## CaF2 (space group P-62m)
GGA-PBE results
density: 3.41 g/cm³
energy above competing phases: 68 meV/atom
cohesive energy: 5.26 eV/atom
experiment: CaF2 (Fm-3m): density = 3.19 g/cm³ (single crystal), cohesive energy = 370.6 kcal/mol

## HBSO5 (space group No. 24)
GGA-PBE results
density: 2.27 g/cm³
energy above competing phases: 61 meV/atom
cohesive energy: 4.85 eV/atom

## Y2C3 (space group I-43d)
r²SCAN results
density: 5.07 g/cm³
energy above competing phases: 68 meV/atom
cohesive energy: 6.61 eV/atom
states at Fermi level: 0.24 per eV per atom
experiment: density = 5.09 g/cm³ (Pu2C3 type, X-ray density; prepared at 70 kbar, 1300 C, X-ray diffraction)

## ordered SrMg0.5Cd0.5 (space group No. 225)
r²SCAN results
density: 3.72 g/cm³
cohesive energy: 1.77 eV/atom
states at Fermi level: 0.79 per eV per atom

## Ba2ZnMoO6 (space group No. 225)
r²SCAN results
density: 6.62 g/cm³
cohesive energy: 5.41 eV/atom

## CsSrBi (space group No. 62)
r2SCAN+rVV10 results
density: 5.25 g/cm³
cohesive energy: 2.66 eV/atom

## CsMnSeS (space group No. 71)
r²SCAN results
density: 3.86 g/cm³
energy above competing phases: 62 meV/atom
cohesive energy: 3.48 eV/atom

## MgIn2Se4 (space group R-3m)
GGA-PBE results
density: 4.53 g/cm³
energy above competing phases: -13 meV/atom
cohesive energy: 3.13 eV/atom